DFT results

At the r2SCAN level, NiMnS2 in Pnnm shows a cell volume V of 124.0 Å³ and a number of atoms in the cell of 8.
At the r2SCAN level, indium orthovanadate in P3_121 shows a volume of the unit cell (Z = 3) of 300.2 Å³.
According to LDA, magnesium fluorotitanate in Fm-3m has a unit cell volume (Z = 4) of 436.9 Å³.
According to r2SCANh, LaAlO3 in P-1 has a conventional cell volume (10 atoms) of 134.7 Å³.
According to r2SCAN, InLiNaF5 in C2/c has a unit cell volume (Z = 4) of 434.9 Å³.
According to OFR2, AlNiMnNb in F-43m has a unit cell volume (16 atoms) of 208.3 Å³.
According to PET-OMat-S (machine-learned potential), Au2Ho in I4/mmm has a conventional cell volume (Z = 2) of 125.4 Å³.
According to r2SCAN, Mg2SnGe5Se12 in P312 has a volume of the conventional unit cell of 511.0 Å³ and a number of atoms in the cell of 20.
According to r2SCAN, Bi2Ag3NaO6 in C2/c has a unit cell volume (48 atoms) of 797.3 Å³.
At the PBEsol level, Hf2VZn in P4/mmm shows a cell volume of 69.25 Å³, a number of atoms in the cell of 4 and a volume per atom of 17.31 Å³.
According to r2SCAN, Hf3MoSi2 in Cmmm has a volume of the unit cell of 208.9 Å³ and a number of formula units Z of 2.
According to r2SCAN+rVV10, MoW18S35 in P3m1 has a cell volume of 968.2 Å³ and a number of formula units Z of 1.